Calculated properties

We ran r²SCAN+U on LiCoMnO4 (Imma) and found that its maximum integrated spin magnetization within an atomic sphere is 2.66 μB and its energy of the lowest competing magnetic order relative to the lowest altermagnetic order is -12 meV per magnetic atom.
When NiCrTe4 (P2/m) is calculated with r²SCAN+rVV10, the maximum integrated spin magnetization within an atomic sphere is 2.98 μB.
We ran r²SCAN+U on Mg2CrTaO6 (P21/m) and found that its maximum integrated spin magnetization within an atomic sphere is 2.44 μB and its energy of the lowest competing magnetic order relative to the lowest altermagnetic order is -2.7 meV per magnetic atom.
We ran r²SCAN on Pu2Ni2Sn (P4/mbm) and found that its maximum integrated spin magnetization within an atomic sphere is 4.63 μB and its energy of the lowest competing magnetic order relative to the lowest altermagnetic order is -33 meV per magnetic atom.